Simulation summary

Formula; Space group; Method; Remark; Result
PdPb2; I4/mcm, tetragonal; r²SCAN; -; net moment 0.00 μB/formula unit
Na2BaCaBi3; P213; GGA-PBEsol; -; net moment per formula unit 0.00 μB
FeCo5Ga2; I4/mmm, tetragonal; r²SCAN; -; magnetic moment per formula unit 10.63 μB
V2Ni6Pd; C2/m; r²SCAN; -; total magnetic moment 0.00 μB per formula unit
CrPd8; I4/mmm, tetragonal; r²SCAN; -; magnetic moment 0.00 μB per formula unit
TiCo5Bi; P-3, trigonal; r²SCAN; the magnetic order is undecided; magnetic moment 7.39 μB/formula unit
AuVO4; C2/c, monoclinic; r²SCAN; -; magnetic moment per formula unit 0.00 μB
ScMgMnCo3; R3m, rhombohedral; r²SCAN; -; net moment 7.3 μB/formula unit